Simulation summary

With r²SCAN+rVV10 and r²SCAN, we obtain for TiGeTe$_{4}$ (space group Cmc2$_{1}$) a conduction-band Fröhlich electron–phonon coupling constant of 0.219, an electron polaron binding energy of 3.4 meV, a polaronic electron mass of 0.49 m_e, a Fröhlich α (holes) of 0.253, a hole-polaron binding energy E$_{b}$ of 4.0 meV and a hole polaron effective mass of 0.53 m_e.
With DFT (r2SCAN), we obtain for LaZn$_{3}$As$_{3}$ (space group Pnma) a conduction-band Fröhlich electron–phonon coupling constant of 0.502, an electron polaron binding energy of 11 meV, a polaronic electron mass of 0.37 m_e, a Fröhlich α (holes) of 0.569, a hole-polaron binding energy E$_{b}$ of 12 meV and a hole polaron effective mass of 0.44 m_e.
Calculations on chalcopyrite copper aluminum diselenide (space group I$\bar{4}$2d) with DFT (r2SCAN) yield a conduction-band Fröhlich electron–phonon coupling constant of 0.223, an electron polaron binding energy of 9.2 meV, a polaronic electron mass of 0.16 m_e, a Fröhlich α (holes) of 0.490, a hole-polaron binding energy E$_{b}$ of 20 meV and a mean energy of the longitudinal polar phonons of 41 meV.
Calculations on Mg$_{4}$CdS$_{5}$ (space group P3m1) with DFT (r2SCAN) yield a conduction-band Fröhlich electron–phonon coupling constant of 1.20, an electron polaron binding energy of 59 meV and a mean energy of the longitudinal polar phonons of 48 meV.
Calculations on AgAsO$_{4}$ (space group C2/c) with DFT (r2SCAN) yield a conduction-band Fröhlich electron–phonon coupling constant of 2.02, an electron polaron binding energy of 137 meV, a Fröhlich α (holes) of 2.21 and a hole-polaron binding energy E$_{b}$ of 152 meV.
Calculations on SrCaGe2N4 (space group I-4) with DFT (r2SCAN) yield a conduction-band Fröhlich electron–phonon coupling constant of 1.05, an electron polaron binding energy of 65 meV, a polaronic electron mass of 0.38 m_e, a Fröhlich α (holes) of 2.06, a hole-polaron binding energy E$_{b}$ of 133 meV and a hole polaron effective mass of 2.0 m_e.
Calculations on Ba$_{2}$IrTaO$_{6}$ (space group Fm$\bar{3}$m) with DFT (r2SCAN) yield a conduction-band Fröhlich electron–phonon coupling constant of 1.52, an electron polaron binding energy of 98 meV, a Fröhlich α (holes) of 2.80 and a hole-polaron binding energy E$_{b}$ of 185 meV.
Calculations on YbHCl (space group P4/nmm) with DFT (r2SCAN) yield a conduction-band Fröhlich electron–phonon coupling constant of 1.32, an electron polaron binding energy of 46 meV, a polaronic electron mass of 0.74 m_e and a mean energy of the longitudinal polar phonons of 35 meV.